Ba2SrPbTe4 [P2/m] by PBEsol -> computed minimum vertical band gap 1.747 eV
KNbO3 [P4mm], +2% biaxial strain in the (110) plane, other dimensions held by HSE06 -> computed minimum vertical band gap 3.735 eV, total energy per atom referenced to zero strain 8.002 meV per atom, average in-plane stress (tensile positive) 5.100 GPa
monoclinic CdSnSi₂O₇ [C2, #5] by QSGW -> computed minimum vertical band gap 6.840 eV, median optical transition energy 15.18 eV
CaMg5Se6 [C2/m], +1% biaxial strain in the (100) plane by HSE06 -> computed minimum vertical band gap 3.208 eV
monoclinic Sr₂MgO₂I₂ [C2/m, #12], +2% isotropic strain within the (001) plane by EV93 -> computed minimum vertical band gap 3.957 eV
rhombohedral NaAgYInI₆ [R3, #146], +2% isotropic strain within the (0001) plane by HSE06 -> computed minimum vertical band gap 3.372 eV, total energy per atom referenced to zero strain 2.139 meV per atom, average in-plane stress (tensile positive) 0.422 GPa
orthorhombic BeSiN2 [Pna21], -1.6% biaxial strain in the (001) plane by GW (G0W0 from r2SCAN) (remark: doubtful: the result may have an error that comes from the set-up or the analysis) -> computed minimum vertical band gap 6.915 eV
monoclinic SrBi₂O₄ [C2/m, #12], +1.5% isotropic strain within the (100) plane by PBE0+SOC -> computed minimum vertical band gap 4.339 eV
tetragonal GaBP₂ [P-4m2, #115] by PBE0 -> computed minimum vertical band gap 2.123 eV
HgMg4S5 [I-4] by TASK -> computed minimum vertical band gap 3.825 eV
orthorhombic ZnHg₄SeTe₄ [Imm2, #44] by HSE06 -> computed minimum vertical band gap 0.159 eV
orthorhombic TlAuS₂ [Cmcm, #63] by HSE06 -> computed minimum vertical band gap 1.793 eV